Calculated properties

- AgSbSeS (R3m): r2SCAN+rVV10 ΔEf -0.1 eV/atom
- Co₈NiPd (Pmmn), superlattice with a 2 + 2 repeat: MACE-MPA-0 (machine-learned potential) ΔEf 0.0 eV/atom
- HfZr₅Ru₆ (Immm): r²SCAN ΔEf -0.7 eV/atom
- Ag₂TeI₆ (R3̄): optB88-vdW ΔEf -0.5 eV/atom
- NbAs2 (P6422): r²SCAN ΔEf -0.3 eV/atom
- Cu5Sn (R32): HSE ΔEf 0.0 eV/atom
- K₂TeI₂Br₂ (Amm2): PET-OMAD-S (machine-learned potential) ΔEf -1.1 eV/atom
- Fe₃Co₂Ni₅ (P3m1): GGA-PBEsol ΔEf 0.0 eV/atom
- Mg₃Zn₂ (Immm): r²SCAN ΔEf -0.1 eV/atom
- LaY2Au3 (P21/m): r²SCAN ΔEf -0.9 eV/atom
- Sc₅ZrRu₆ (Immm): r²SCAN ΔEf -0.6 eV/atom
- Pt₂NiAl₃ (I4̄2d): SevenNet-l3i5 (machine-learned potential) ΔEf -0.6 eV/atom
- Sn₄As₃ (R3̄m): r2SCAN+rVV10 ΔEf -0.1 eV/atom
- KBa₃Sn₅SbO₁₆ (P2₁/m): r²SCAN ΔEf -2.1 eV/atom
- ZnGePSb (Cc): GGA-PBEsol ΔEf -0.1 eV/atom
- BaSn₃S₄ (Cmcm): r2SCAN+rVV10 ΔEf -1.0 eV/atom
- TiNi₇ (P6̄m2): AM05 (remark: doubtful: it includes the strain energy of another functional's geometry) ΔEf -0.2 eV/atom
- LaNb₆Sn₅ (R3̄m): r²SCAN ΔEf -0.4 eV/atom
- Ti4Mo2Ge3C3 (C2/c): r²SCAN ΔEf -0.7 eV/atom
- Tl₄Mo₅O₁₇ (P1̄): r²SCAN ΔEf -1.9 eV/atom
- Ti₆Zn₅Al (Cmmm): r²SCAN ΔEf -0.2 eV/atom
- RbTlCuCl₄ (P2₁/m): r2SCAN+U+rVV10 ΔEf -1.3 eV/atom
- Mo₂Co₃Ni (P6̄m2): MACE-MPA-0 (machine-learned potential) ΔEf 0.2 eV/atom
- TiNi₉Si₂ (P4/mmm): r²SCAN ΔEf -0.4 eV/atom